CuNbO3 (space group C2/m), point defect Va_O, 4i site at (0.13, 0, 0.44) by HSE06 (remark: further charges may be stable) -> transition level above valence band (+2/0) 1.44 eV, transition level below conduction band (+2/0) 0.76 eV
AgZn2AlS4 (space group I-42m), point defect In_Zn by DD-RSH-CAM (remark: further charges may be stable) -> transition level above valence band (+1/0) 3.33 eV, transition level below conduction band (+1/0) 0.48 eV, transition level above valence band (0/-1) 3.45 eV, transition level below conduction band (0/-1) 0.36 eV
pyrite-type PtN2, point defect S_N by r2SCAN with HSE06 band edges (remark: further charges may be stable) -> transition level above valence band (+1/0) 2.33 eV, transition level below conduction band (+1/0) 0.11 eV
corundum (Al2O3), point defect F_O by r²SCAN -> transition level above valence band (+1/-1) 6.78 eV
As2Se2S (space group C2/m), point defect Va_As, 4i site at (0.11, 0, 0.42) by HSE06 (remark: further charges may be stable) -> transition level above valence band (+1/-3) 0.59 eV, transition level below conduction band (+1/-3) 0.52 eV
HgCd7Te8 (space group F-43m), point defect Te_i by r2SCAN+rVV10 with HSE06 band edges -> transition level above valence band (+2/+1) 0.19 eV, transition level below conduction band (+2/+1) 1.08 eV, transition level above valence band (+1/0) 0.31 eV, transition level below conduction band (+1/0) 0.97 eV
SrHfO3 (space group Pnma), Hf on Sr's site by r2SCAN with HSE06 band edges -> transition level above valence band (+2/+1) 5.14 eV, transition level above valence band (-1/-2) 5.61 eV, transition level below conduction band (-1/-2) 0.25 eV
Cu2ScInO4 (space group P-3m1), point defect Va_Cu by r2SCAN with HSE06 band edges -> transition level above valence band (0/-1) 0.05 eV, transition level below conduction band (0/-1) 2.06 eV